Calculated properties

CdKCl$_{2}$Br (space group P4/mmm, No. 123) | r2SCAN | unit cell volume: 148.1 Å³ | number of atoms in the cell: 5
CaMn$_{2}$O$_{8}$ (calcium manganese oxide) (space group P$\bar{3}$m1, No. 164) | r2SCAN+D3(BJ) | unit cell volume (11 atoms): 156.7 Å³
Ca$_{2}$TaO$_{3}$ (calcium tantalum oxide) (space group Immm, No. 71) | mBEEF | unit cell volume (12 atoms): 149.5 Å³
CuCaAsN (space group P4/nmm, No. 129) | r2SCAN+SOC | unit cell volume (Z = 2): 125.2 Å³ | volume per atom: 15.65 Å³
orthorhombic CrAg$_{2}$O$_{4}$ | r2SCAN+D4 | unit cell volume: 376.9 Å³ | number of atoms in the cell: 28 | volume per atom: 13.46 Å³
BaS$_{3}$ (barium sulfide) (space group Aea2, No. 41) | r2SCAN | unit cell volume: 457.8 Å³ | number of atoms in the cell: 16
hcp In | r2SCAN+rVV10 | unit cell volume (2 atoms): 51.62 Å³
RbTaI$_{6}$ (rubidium tantalum iodide) (space group C2/m, No. 12) | r2SCAN+D3(BJ) | unit cell volume: 680.1 Å³ | number of atoms in the cell: 16
HfTi$_{3}$Si$_{8}$ (hafnium titanium silicide) (space group Imm2, No. 44) | PBE | unit cell volume: 358.7 Å³ | number of formula units Z: 2
Ir-Co-Al compound IrCo$_{5}$Al$_{2}$ (space group Amm2, No. 38) | r2SCAN | unit cell volume (Z = 2): 190.9 Å³ | volume per atom: 11.93 Å³
MgCdSe2 (space group P-4m2) | PBEsol | unit cell volume: 108.4 Å³ | number of atoms in the cell: 4 | volume per atom: 27.10 Å³
trigonal YInSb₂O₈ (space group P3̄1m) | HSE06 | unit cell volume: 462.6 Å³ | number of formula units Z: 3
CsO3Br (space group R3m) | PBE+D3 | unit cell volume (hexagonal axes, 15 atoms): 324.1 Å³
PbTi$_{2}$SnS$_{6}$ (lead titanium tin sulfide) (space group P4/mmm, No. 123) | PET-OMAD-S (machine-learned potential) | unit cell volume: 206.7 Å³ | number of formula units Z: 1 | volume per atom: 20.67 Å³
Ti-Mo-Al compound Ti$_{3}$MoAl$_{2}$ (space group P4/mmm, No. 123) | revTPSS | unit cell volume: 94.76 Å³ | number of atoms in the cell: 6
ordered Pb$_{2}$CdSe$_{2.5}$Te$_{0.5}$ (space group P$\bar{3}$m1, No. 164) | PET-MAD-S 1.6 (machine-learned potential) | unit cell volume: 338.2 Å³ | number of atoms in the cell: 12 | volume per atom: 28.19 Å³
MgMn$_{3}$S$_{4}$ (magnesium manganese sulfide) (space group P$\bar{4}$m2, No. 115) | SevenNet-0 (machine-learned potential) | unit cell volume (Z = 1): 179.7 Å³ | volume per atom: 22.46 Å³
Ru-Al compound RuAl$_{2}$ (space group I4/mmm, No. 139) | PET-OMat-S (machine-learned potential) | unit cell volume: 84.07 Å³ | number of atoms in the cell: 6
Sc-Ta-Au compound ScTaAu$_{8}$ (space group P4/m, No. 83) | LAK | unit cell volume (10 atoms): 186.8 Å³ | volume per atom: 18.68 Å³
Cd2Zn2Te3Se (space group C2) | r2SCANh | unit cell volume: 479.7 Å³ | number of formula units Z: 2 | volume per atom: 29.98 Å³
Ta-W-Rh compound Ta$_{2}$WRh (space group P4/mmm, No. 123) | r2SCAN | unit cell volume: 65.44 Å³ | number of atoms in the cell: 4 | volume per atom: 16.36 Å³
AlGa$_{4}$InSc$_{2}$As$_{8}$ (space group Pm, No. 6) | PBEsol | unit cell volume: 396.5 Å³ | number of formula units Z: 1 | volume per atom: 24.78 Å³
Ag-Cu-In compound Ag$_{2}$CuIn$_{4}$ (space group C2/m, No. 12) | PBEsol | unit cell volume: 288.2 Å³ | number of formula units Z: 2
PdGaF$_{7}$ (palladium gallium fluoride) (space group Imma, No. 74) | r2SCAN+rVV10 | unit cell volume: 468.0 Å³ | number of formula units Z: 4 | volume per atom: 13.00 Å³
ScLuO$_{3}$ (scandium lutetium oxide) (space group R$\bar{3}$c, No. 167) | PBE | unit cell volume (hexagonal axes, Z = 6): 410.4 Å³
Ga$_{5}$BP$_{6}$ (space group Pmm2, No. 25) | PET-OMAD-S+D3(BJ) (machine-learned potential) | unit cell volume (Z = 1): 215.1 Å³
TiV$_{2}$C$_{2}$ (titanium vanadium carbide) (space group Immm, No. 71) | PET-MAD-S 1.6 (machine-learned potential) | unit cell volume (10 atoms): 110.6 Å³ | volume per atom: 11.06 Å³
SbTeI (space group C2/m, No. 12) | r2SCAN+D3 | unit cell volume (Z = 4): 430.1 Å³
Rb$_{2}$NaMg$_{2}$H$_{7}$ (rubidium sodium magnesium hydride) (space group I4/mmm, No. 139) | r2SCAN | unit cell volume (24 atoms): 352.8 Å³ | volume per atom: 14.70 Å³
Mg2Pd3In (space group R-3m) | HSEsol | unit cell volume (hexagonal axes, Z = 3): 319.8 Å³ | volume per atom: 17.77 Å³
LaYO$_{2}$ (lanthanum yttrium oxide) (space group R$\bar{3}$m, No. 166) | r2SCAN | unit cell volume (hexagonal axes): 252.4 Å³ | number of atoms in the cell: 12 | volume per atom: 21.03 Å³
HoRh$_{6}$Ge$_{4}$ (holmium rhodium germanide) (space group P$\bar{6}$m2, No. 187) | r2SCAN | unit cell volume (11 atoms): 168.3 Å³ | volume per atom: 15.30 Å³